DFT results

1. intermetallic La6IrGa2 (space group Amm2): r²SCAN ΔHf -0.54 eV per atom
2. intermetallic Ca2Au4Zn3In (space group P-4m2): r²SCAN ΔHf -0.53 eV per atom
3. intermetallic Sr4AuCd3 (space group Pmm2): r2SCAN+rVV10 ΔHf -0.42 eV per atom
4. Rb2Co3S4 (rubidium cobalt sulfide) (space group Ibam): r²SCAN ΔHf -0.84 eV per atom
5. LaY2Sc3O9 (space group Cm): PBEsol ΔHf -3.54 eV per atom
6. Fe2NbSb (iron niobium antimonide) (space group Pmn21), spin-unpolarized: r2SCAN+rVV10 ΔHf 0.38 eV per atom
7. Br2 H1 La1 (space group P63/mmc): rev-vdW-DF2 ΔHf -1.65 eV per atom
8. V3RhAu (space group I4mm): r²SCAN ΔHf -0.22 eV per atom
9. Cu6RuO8 (copper ruthenium oxide) (space group P-1): r²SCAN ΔHf -0.79 eV per atom
10. orthorhombic lutetium tungstate: r²SCAN ΔHf -2.83 eV per atom
11. B3 N1 Zr3 (space group R-3m): r²SCAN ΔHf -1.23 eV per atom
12. Al2 O14 P4 Sr1 (space group P-1): r²SCAN ΔHf -2.83 eV per atom
13. intermetallic BaPdLiGa (space group R3m): r2SCAN+SOC ΔHf -0.53 eV per atom
14. intermetallic LaAgPt2Zn2 (space group Cccm): LDA (remark: doubtful: it includes the strain energy of another functional's geometry) ΔHf -0.61 eV per atom
15. AcFeN2 (space group P3121): r²SCAN ΔHf -0.94 eV per atom
16. intermetallic Ca2MgZn3Sn4 (space group P-4m2): r²SCAN ΔHf -0.35 eV per atom
17. Au2 Cs2 Hf1 S1 Se3 (space group P1): PET-OMAD-S (machine-learned potential) ΔHf -0.95 eV per atom
18. Ni2Mo3O11 (space group P-1): r2SCAN+U+rVV10 ΔHf -1.73 eV per atom
19. BeGa2Te4 (beryllium gallium telluride) (space group I-4): PET-OMat-S+D3(BJ) (machine-learned potential) ΔHf -0.30 eV per atom
20. Y2Ni12P7 (yttrium nickel phosphide) (space group P-3): r²SCAN ΔHf -0.80 eV per atom
21. intermetallic ScZrAuZn (space group P4mm): PBEsol ΔHf -0.50 eV per atom
22. HfTi5N5 (hafnium titanium nitride) (space group C2/m): LDA ΔHf -2.00 eV per atom
23. Zr2Rh5ZnB2 (zirconium rhodium zinc boride) (space group P4/mbm): r²SCAN ΔHf -0.83 eV per atom
24. intermetallic CaHgIn2 (space group I4/mmm): r²SCAN ΔHf -0.41 eV per atom